DFT results

At the DFT-r2SCAN level, ScMn2Ni9 (space group P4/mmm) shows a 450 nm reflectance of 57 %, a 550 nm reflectance of 62 %, a 633 nm reflectance of 57 % and a 650 nm reflectance of 55 %.

According to r2SCAN+rVV10, Nb2WSe6 (space group C2/m) has a 450 nm reflectance of 35 %, a 550 nm reflectance of 41 %, a 633 nm reflectance of 40 % and a 650 nm reflectance of 39 %.